crystal, symmetry, system, functional, net magnetization [Bohr magnetons per atom]
tetragonal Co4Fe3Ni, "P-4m2, No. 115", P = 12 GPa, MS-PBEl, 1.9
rhombohedral ZrSnN2, "R3m, No. 160", -, DFT-r2SCAN, 0.0
tetragonal Sc2MoO6, "P42/mnm, No. 136", -, DFT-HSE06, 0.0
Mg3Ag7In2, I4/mmm, -, DFT-r2SCAN, 0.0
monoclinic ThRu2Os2As10P2, "C2/m, No. 12", -, DFT-PBEsol, 0.0
orthorhombic BaMg2Te3, "Cmcm, No. 63", -, DFT-r2SCAN, 0.0
MgAg3, I4/mmm, -, DFT-r2SCAN, 0.0
tetragonal GaSiO3, "I41/a, No. 88", -, DFT-r2SCAN, 0.0
orthorhombic Bi2Ga2Cr2O9, "Pbam, No. 55", -, r2SCAN+U, 0.0
tetragonal LiAgZnSiO4, "I-4, No. 82", -, DFT-r2SCAN, 0.0
monoclinic Na3Ag3CuCl8, "C2/m, No. 12", -, DFT-r2SCAN, 0.0
tetragonal MoCrRh2, "I4/mmm, No. 139", -, DFT-r2SCAN, 0.0